We ran r2SCAN+rVV10 on Cs2NaScH6 (Fm-3m) and found that its conventional cell volume (Z = 4) is 712.0 Å³.
We ran r2SCAN on Sr2YPdO6 (Fm-3m) and found that its cell volume (Z = 4) is 553.6 Å³.
When Y16Mo15SbO48 (P-1) is calculated with r2SCAN+U, the conventional cell volume (Z = 1) is 1000 Å³.
We ran LAK on YAlN2 (P-6m2) and found that its unit cell volume is 57.01 Å³ and its number of atoms in the cell is 4.
When TiNbVW (F-43m) is calculated with r2SCAN+D3(BJ), the volume of the conventional unit cell (Z = 4) is 249.9 Å³.
We ran LDA on WAsI (P-6m2) and found that its unit cell volume is 124.3 Å³ and its number of formula units Z is 2.
When Hf4PdAu (P4/mmm) is calculated with r2SCAN, the unit cell volume (6 atoms) is 118.7 Å³.
We ran r2SCAN on CaIn2Zn3 (P4/mmm) and found that its cell volume (6 atoms) is 128.3 Å³.
We ran PBE on LiBiO3 (R-3) and found that its unit cell volume (hexagonal axes) is 392.2 Å³ and its number of formula units Z is 6.
We ran r2SCAN+rVV10 on NaBaCuO3 (Cmcm) and found that its volume of the unit cell is 341.0 Å³ and its number of atoms in the cell is 24.
We ran r2SCAN on S (P3221) and found that its unit cell volume (3 atoms) is 82.13 Å³.
We ran vdW-DF on WMoTe4 (Pm) (remark: doubtful: it relaxed to a cell whose proportions differ from the given one's by over 8%) and found that its conventional cell volume is 355.5 Å³ and its number of atoms in the cell is 12.
We ran PBEsol on NaHSe (Cc) and found that its volume of the unit cell (12 atoms) is 293.3 Å³.
When CsAlTe2 (C2/c) is calculated with r2SCAN+rVV10, the unit cell volume (Z = 16) is 2502 Å³.
When α-BeO is calculated with PBEsol, the volume of the unit cell is 27.52 Å³, the number of formula units Z is 2 and the volume per atom is 6.879 Å³.
When karrooite (MgTi2O5) is calculated with SevenNet-l3i5 (machine-learned potential), the conventional cell volume (Z = 4) is 374.1 Å³.
When La4GeP2S (P2/m) is calculated with r2SCAN+rVV10, the unit cell volume is 222.5 Å³ and the number of atoms in the cell is 8.
When Rb3PdO2 (Pnnm) is calculated with r2SCAN+rVV10, the unit cell volume is 293.4 Å³ and the number of formula units Z is 2.
We ran r2SCAN on Zr2TiNi2Pd2As4 (Pm) and found that its volume of the conventional unit cell (Z = 1) is 184.9 Å³.
We ran PET-OMAD-S (machine-learned potential) on TeSnO4 (Cmmm) and found that its unit-cell volume is 162.2 Å³, its number of formula units Z is 2 and its volume per atom is 13.52 Å³.
When Na2Zn2SiS5 (P21) is calculated with r2SCAN, the cell volume is 434.8 Å³ and the number of formula units Z is 2.
When OsGe2 (C2/m) is calculated with PET-MAD (a learned potential that was trained on r2SCAN), at its own relaxed structure and not DFT's, the unit cell volume (12 atoms) is 188.9 Å³.
When LiYP2Se6 (R3) is calculated with r2SCAN+D4, the volume of the unit cell (hexagonal axes, Z = 3) is 762.6 Å³.
When Ir3Te2Se4 (Cm) is calculated with PBEsol, the volume of the unit cell (Z = 2) is 367.3 Å³ and the volume per atom is 20.41 Å³.
When Rb2H2S (C2/c) is calculated with PET-MAD-S 1.6 (machine-learned potential), the conventional cell volume (20 atoms) is 480.9 Å³.
We ran r2SCAN on Cs2CdTl7 (P4mm) and found that its unit cell volume (Z = 1) is 362.0 Å³.
We ran r2SCAN+rVV10 on PtMoS4 (P4_2/mcm) and found that its volume of the unit cell (12 atoms) is 305.0 Å³ and its volume per atom is 25.42 Å³.
We ran r2SCAN on Ca16NiS15 (Im-3m) and found that its cell volume is 1475 Å³ and its number of atoms in the cell is 64.
When V2Si4O13 (C2) is calculated with r2SCANh, the conventional cell volume is 558.2 Å³ and the number of formula units Z is 2.
We ran HSE06 on Bi2Te2Se (P2_1/m) and found that its volume of the unit cell (Z = 2) is 336.8 Å³ and its volume per atom is 33.68 Å³.
We ran r2SCAN on NaBaTiNbO6 (F-43m) and found that its volume of the unit cell (40 atoms) is 500.8 Å³.
We ran r2SCAN on MnAuHg (Amm2) and found that its unit-cell volume is 227.4 Å³ and its number of atoms in the cell is 12.